Computed values

- Ti5Ru4Rh (space group P4/mmm): DFT-r2SCAN electron phonon coupling lambda 0.33, three lowest branches share of lambda 42 %, superconducting temperature 0.00 K, superconducting temperature anisotropic 0.17 K, Sommerfeld coefficient with phonon enhancement 13 mJ/(K² mol of formula units), states of both spins at Fermi level 0.40 per eV per atom
- Ir3WTi4 (space group I4/mmm, tetragonal): PBEsol + spin-orbit coupling electron phonon coupling lambda 0.45, three lowest branches share of lambda 37 %, superconducting temperature 0.60 K, superconducting temperature anisotropic 0.74 K, superconducting temperature by McMillan's formula 0.71 K, superconducting temperature by Allen and Dynes formula 0.72 K
- Ta2Te3 (space group C2/m, monoclinic): PBEsol + spin-orbit coupling electron phonon coupling lambda 0.43, three lowest branches share of lambda 17 %, superconducting temperature 0.32 K, superconducting temperature anisotropic 0.38 K, superconducting temperature by McMillan's formula 0.38 K, superconducting temperature by Allen and Dynes formula 0.38 K
- TiAl3-type InPd3: DFT-r2SCAN electron phonon coupling lambda 0.13, three lowest branches share of lambda 33 %, superconducting temperature 0.00 K, superconducting temperature anisotropic 0.00 K, Sommerfeld coefficient with phonon enhancement 3.7 mJ/(K² mol of formula units), states of both spins at Fermi level 0.34 per eV per atom
- GaZn3Ca2 (space group Cm, monoclinic): DFT-r2SCAN electron phonon coupling lambda 0.34, three lowest branches share of lambda 37 %, superconducting temperature 0.00 K, superconducting temperature anisotropic 0.00 K, Sommerfeld coefficient with phonon enhancement 6.7 mJ/(K² mol of formula units), states of both spins at Fermi level 0.36 per eV per atom